Simulation summary

crystal & symmetry & system & theory & remark & (+4/+3) CTL above the VBM [eV] & (+4/+3) CTL below the CBM [eV] & (+3/+2) CTL above the VBM [eV] & (+3/+2) CTL below the CBM [eV] & (+2/0) CTL above the VBM [eV] & (+2/0) CTL below the CBM [eV] \\
\hline
Mg2SnS4 & Pnma & interstitial Sn & r2SCAN with HSE06 band edges & further charges may be stable & 0.61 & 2.63 & 0.74 & 2.51 & 2.00 & 1.24 \\